When La8CuZn2 (space group C2/m) is calculated with DFT (r2SCAN), the unit cell volume is 668.1 Å³ and the number of formula units Z is 2.
When SiGe9 (space group I-4m2) is calculated with vdW-DF-cx, the unit cell volume is 463.9 Å³ and the number of formula units Z is 2.
When CsInSn2F8 (space group P-1) is calculated with DFT (r2SCAN), the unit cell volume is 225.8 Å³, the number of atoms in the cell is 12 and the volume per atom is 18.82 Å³.
When CoRh2O4 (space group Imma) is calculated with r2SCAN+U, the unit cell volume is 310.5 Å³, the number of atoms in the cell is 28 and the volume per atom is 11.09 Å³.
When CsSc3ReRuSn (space group I4/mmm) is calculated with DFT (r2SCAN), the unit cell volume is 725.8 Å³ and the number of atoms in the cell is 28.
When Zr5TiN6 (space group P-3m1) is calculated with rMS-RPBEl, the unit cell volume is 140.5 Å³ and the number of atoms in the cell is 12.
When LuIn4 (space group Cmmm) is calculated with DFT (r2SCAN), the unit cell volume is 484.2 Å³ and the number of formula units Z is 4.
When ZrCoSn (space group P-62m) is calculated with DFT (r2SCAN), the unit cell volume (Z = 3) is 156.8 Å³ and the volume per atom is 17.42 Å³.
We ran r2SCAN+rVV10 on C2H2Cl2N2PbS2 (space group P212121) and found that its unit cell volume (Z = 4) is 744.9 Å³ and its volume per atom is 16.93 Å³.
When MgZnTe2 (space group Pmn21) is calculated with PET-MAD-S 1.6+D3(BJ) (machine-learned potential), the unit cell volume is 243.2 Å³ and the number of formula units Z is 2.
We ran hybrid DFT (HSE06) on SrMoS3 (space group Pm-3m) and found that its unit cell volume (Z = 1) is 105.7 Å³ and its volume per atom is 21.14 Å³.
We ran optB86b-vdW on BaSbO2Cl (space group Cmcm) and found that its unit cell volume (20 atoms) is 414.2 Å³.
We ran r2SCAN+D3(BJ) on Y6Au5Sn (space group Cmmm) and found that its unit cell volume is 558.7 Å³ and its number of formula units Z is 2.
When SrCu4Sn12 (space group Im-3) is calculated with DFT (r2SCAN), the unit cell volume (34 atoms) is 822.8 Å³.
We ran r2SCAN+rVV10 on ZnBeTe2 (space group I-42d) and found that its unit cell volume is 401.3 Å³, its number of formula units Z is 4 and its volume per atom is 25.08 Å³.
When La2CoAg (space group P21/m) is calculated with DFT (r2SCAN), the unit cell volume is 202.9 Å³ and the number of formula units Z is 2.
We ran DFT (PBEsol) on Rh3Al (space group Pmmn) and found that its unit cell volume (8 atoms) is 108.3 Å³.
We ran DFT (PBEsol) on RuOs (space group Pmma) and found that its unit cell volume (4 atoms) is 54.40 Å³.
We ran PET-OMat-S (machine-learned potential) on SnSi5C4Ge2 (space group Pmm2) and found that its unit cell volume is 174.1 Å³ and its number of formula units Z is 1.
When Sc3SnGe (space group Pm-3m) is calculated with DFT (PBEsol), the unit cell volume is 121.9 Å³ and the number of atoms in the cell is 5.
We ran hybrid DFT (HSE06) on Ti5MoAl2C4 (space group P3m1) and found that its unit cell volume (12 atoms) is 148.0 Å³ and its volume per atom is 12.34 Å³.
When KNaBi2Cl8 (space group P2/m) is calculated with r2SCAN+rVV10, the unit cell volume is 357.5 Å³ and the number of formula units Z is 1.
We ran MS0 on Pb2Si (space group P3m1) and found that its unit cell volume is 199.6 Å³ and its number of formula units Z is 2.
We ran PET-MAD-S 1.6 (machine-learned potential) on MgZnHgTe3 (space group C2221) and found that its unit cell volume is 778.2 Å³ and its number of atoms in the cell is 24.
When Ta2CrN3 (space group P-62m) is calculated with MACE-MPA-0 (machine-learned potential), the unit cell volume is 64.46 Å³ and the number of atoms in the cell is 6.
We ran DFT (r2SCAN) on chalcopyrite lithium gallium telluride and found that its unit cell volume is 480.6 Å³ and its number of atoms in the cell is 16.
When Rb5AgO2Te (space group P4/mmm) is calculated with hybrid DFT (HSE06), the unit cell volume (9 atoms) is 310.1 Å³ and the volume per atom is 34.46 Å³.
When TiVW2N4 (space group Pmm2) is calculated with MACE-MPA-0 (machine-learned potential), the unit cell volume (8 atoms) is 76.44 Å³.
We ran MACE-MPA-0 (machine-learned potential) on Ge2SiC3 (space group P3m1) and found that its unit cell volume is 72.90 Å³, its number of formula units Z is 1 and its volume per atom is 12.15 Å³.
When YHg2Al2 (space group I4/mmm) is calculated with DFT (r2SCAN), the unit cell volume is 212.7 Å³, the number of formula units Z is 2 and the volume per atom is 21.27 Å³.
We ran MACE-MPA-0 (machine-learned potential) on Ba2Zn2As2O (space group I4/mmm) and found that its unit cell volume (Z = 2) is 330.2 Å³.
We ran DFT (PBEsol) on Ba5Zr4O12 (space group I4/mmm) and found that its unit cell volume is 665.3 Å³ and its number of atoms in the cell is 42.